ScAc3Rb4S8 in #166 by r²SCAN+rVV10 => electrons per atom (filled shells, Rb 4p) 6.0, band centre from the valence band top (filled shells, Rb 4p) -9.95 eV, electrons per atom (filled shells, Sc 3d) 1.5, electrons per atom (filled shells, Ac 6d) 1.8, electrons per atom (filled shells, Ac 5f) 0.5, band centre from the valence band top (filled shells, Ac 5f) -2.04 eV
C5H7N3O2 in #14 by r²SCAN+rVV10 => electrons per atom (filled shells, C 2p) 2.7, band centre from the valence band top (filled shells, C 2p) -4.72 eV, electrons per atom (filled shells, H 1s) 0.7, band centre from the valence band top (filled shells, H 1s) -5.01 eV, electrons per atom (filled shells, O 2p) 4.4, band centre from the valence band top (filled shells, O 2p) -3.25 eV
La2InSi2 in Pbam by r2SCAN => electrons per atom (filled shells, In 5p) 1.9, band centre from the Fermi level (filled shells, In 5p) -2.13 eV, electrons per atom (filled shells, Si 3p) 2.8, band centre from the Fermi level (filled shells, Si 3p) -2.78 eV
Ga2CuNiLi4 in #115 by r2SCAN => electrons per atom (filled shells, Ni 3d) 8.9, band centre from the Fermi level (filled shells, Ni 3d) -1.60 eV, electrons per atom (filled shells, Cu 3d) 9.8, band centre from the Fermi level (filled shells, Cu 3d) -3.09 eV, electrons per atom (filled shells, Ga 4s) 1.4, band centre from the Fermi level (filled shells, Ga 4s) -6.46 eV
Al4Ga3Ba2Si in #115 by r2SCAN => electrons per atom (filled shells, Al 3p) 2.2, band centre from the Fermi level (filled shells, Al 3p) -3.60 eV, electrons per atom (filled shells, Si 3p) 3.0, band centre from the Fermi level (filled shells, Si 3p) -3.25 eV
SnAg4F10 in #87 by r2SCAN => electrons per atom (filled shells, Ag 4d) 9.6, band centre from the Fermi level (filled shells, Ag 4d) -1.80 eV, electrons per atom (filled shells, Sn 5s) 0.6, band centre from the Fermi level (filled shells, Sn 5s) -7.88 eV, electrons per atom (filled shells, Sn 5p) 0.7, band centre from the Fermi level (filled shells, Sn 5p) -5.56 eV
La4AsTe2S in #10 by r²SCAN+rVV10 => electrons per atom (filled shells, La 5d) 2.1, electrons per atom (filled shells, La 4f) 0.2, band centre from the Fermi level (filled shells, La 4f) -2.26 eV, electrons per atom (filled shells, As 4s) 1.4, band centre from the Fermi level (filled shells, As 4s) -10.65 eV, electrons per atom (filled shells, As 4p) 3.7
Sn3CuPd12 in #123 by r2SCAN => electrons per atom (filled shells, Pd 4d) 9.4, band centre from the Fermi level (filled shells, Pd 4d) -2.69 eV, electrons per atom (filled shells, Cu 3d) 9.8, band centre from the Fermi level (filled shells, Cu 3d) -2.01 eV, electrons per atom (filled shells, Sn 5s) 1.4, band centre from the Fermi level (filled shells, Sn 5s) -7.71 eV